Simulation summary

Within DD-r2SCANH with spin-orbit coupling, cubic In₂O₃ is found to have an offset of the lowest direct gap above the band gap computed with DD-r²SCANH of 0.00 eV.
Within r2SCAN, K₂Cu₂NpS₄ (potassium copper neptunium sulfide) (C2/m) is found to have a total magnetic moment per atom of 0.33 μB per atom.
Within r2SCAN, Nb2Pt (P42/mnm) is found to have a C11 of 399 GPa, a C12 of 152 GPa, a C13 of 126 GPa, a C33 of 429 GPa, a C44 of 82.4 GPa and a C66 of 109 GPa.
Within r2SCAN+rVV10 with HSE06 band edges, a Sn-for-As substitution in LaAs₂ (lanthanum arsenide) (P2₁/c) (site 4e at 0.28 0.62 0.45) is found to have an unpaired-spin count for q = 0 of 1 and an unpaired-spin count for q = -1 of 0.00.
Within r2SCAN, Sr(N₃)₂ (Fddd) is found to have a √⟨u_a²⟩ of Sr at 298 K of 0.095 Å, an rms displacement u_rms of Sr along [010] at T = 298 K of 0.095 Å, a Sr c-axis RMS displacement at 298 K of 0.116 Å, a √⟨u_a²⟩ of N at 298 K of 0.117 Å, an rms displacement u_rms of N along [010] at T = 298 K of 0.127 Å and a N c-axis RMS displacement at 298 K of 0.151 Å.
Within HSE06, a vanadium-for-Ru substitution in orthorhombic RuB₂ (1 in 8) is found to have a N(E) within ~0.4 eV of EF of 0.132 states/eV per atom.
Zr₂H₃S₂ (R3m) (spin-orbit: if heavy) was studied in linear response in r2SCAN, where its electron-phonon coupling constant λ equals 1.36.
intermetallic Ba₃Ca₂Au₄Zn₂ (P3̄m1) was studied in r2SCAN, where its daylight transmittance of a 10 nm film equals 43 %, its width of the hyperbolic frequency range equals 0.00 eV and its average imaginary part of the interband relative permittivity (800–2500 nm) equals 38.
Y₃SiTe₂ (Immm) was studied in r2SCAN+rVV10, where its tellurium 5p occupation number per atom equals 4.5 and its occupied Te 5p band center relative to the Fermi level equals -4.18 eV.
Within r2SCAN, K₂Li₁₄Pb₃O₁₄ (potassium lithium lead oxide) (Immm) is found to have an electron effective mass of 0.60 m0.
Within r2SCAN, the (001) surface of SrPd₂Sb₂ (strontium palladium antimonide) (P4/nmm) (terminated by half a plane of Sr, with Sb beneath and, on the other side, terminated by half a plane of Sr, with Pd beneath) is found to have a mean E_surf of 1.02 J m-2 and a mean surface stress (fxx + fyy)/2 (tension positive) of -0.7 N/m.
Within r2SCAN+rVV10, ordered Rb₀.₂₅Na₀.₇₅CaCl₃ (Im3̄) is found to have a ηQ(Ca) of 0.00, a magnitude of the Ca quadrupole coupling constant of 0.049 MHz, a highest NQR transition frequency for Ca of 0.010 MHz, an electric field gradient Vzz at Cl of 2.88 ×10²¹ V/m², a ηQ(Cl) of 0.64 and a magnitude of the Cl quadrupole coupling constant of 5.69 MHz.
a BaYCuFeO₅(103) slab (P4mm) was studied in r2SCAN+U (remark: may be polar), where its surface energy γ equals 1.07 J m-2.
Within vdW-DF, MoS2 (R-3m) (on the lattice of HfS2) (remark: doubtful) is found to have a minimum optical phonon frequency ω_min at the Γ point (imaginary modes negative) of -171.3 cm^-1.
Within r2SCAN, Ba₃FeO₅ (barium iron oxide) (Pnma) is found to have an E_hull of 14 meV atom⁻¹, a cohesive energy of 5.29 eV/atom and a ρ_calc of 5.77 g cm⁻³.
Within r2SCAN, AlB₂ (aluminum boride) (P6/mmm) is found to have a modulus of rigidity of 126 GPa and a Young's modulus of elasticity of 311 GPa. When AlB2 (P6/mmm) is measured, the Young's modulus is 412 GPa.
Within HSE06, C₆H₂ClLi₂N₉ (P1) is found to have a calculated band gap Eg of 3.83 eV.
Within HSE06, Ba₂HfS₂Se₂ (I4/mmm) is found to have a calculated smallest direct gap of 1.444 eV.
Within r2SCAN+rVV10, RbAc5Se8 (I-4) is found to have an electric field gradient Vzz at Rb of 1.61 ×10²¹ V/m², a ηQ(Rb) of 0.00, a magnitude of the Rb quadrupole coupling constant of 5.20 MHz and a highest NQR transition frequency for Rb of 2.60 MHz.
Within HSE06+SOC, holes in BaAl2As2 (P21/c) is found to have a Seebeck coefficient S at T = 600 K and doping concentration 1e+18 cm⁻³ of 632 μV K⁻¹, a Seebeck coefficient S at T = 600 K and doping concentration 1e+19 cm⁻³ of 434 μV K⁻¹, a Seebeck coefficient S at T = 600 K and doping concentration 1e+20 cm⁻³ of 240 μV K⁻¹ and a Seebeck coefficient S at T = 600 K and doping concentration 1e+21 cm⁻³ of 77 μV K⁻¹.
Within r2SCAN, intermetallic Ti₃VRu₂ (P4/mmm) is found to have an average imaginary part of the interband relative permittivity (800–2500 nm) of 26.
A Cr-for-Mg substitution in ordered Mg₀.₂₅Zn₀.₇₅Se (P4̄3m) (in the growth that favours it most) was studied in r2SCAN with HSE06 band edges, where its defect formation energy at mid-gap equals 0.79 eV.
beta-CdC₂O₄ was studied in r2SCAN+rVV10, where its calculated band gap Eg equals 3.78 eV.
lonsdaleite Si was studied in r2SCAN, where its a-axis lattice constant equals 3.829 Å, its c lattice constant equals 6.336 Å, its ρ_calc equals 2.318 g cm⁻³ and its mean nearest-neighbor separation equals 2.351 Å. Measurements on Si (P63/mmc) find a = 3.8, c = 6.28 Å (Si(IV), hexagonal hP4, 293 K, metastable phase). Measurements on Si (Fd-3m) find a density of 2.33 g/cm³ (bulk).